compound & symmetry & theory & logarithmic volume derivative of the magnetic moment & incompressibility K [GPa] \\
\hline
V-Co-Ga compound VCo$_{5}$Ga$_{4}$ & P4/mmm, tetragonal & r2SCAN & 1.85 & 184 \\
Y$_{3}$Zr$_{2}$N$_{4}$ (yttrium zirconium nitride) & P$\bar{3}$m1, trigonal & r2SCAN+rVV10 & 0.42 & 153 \\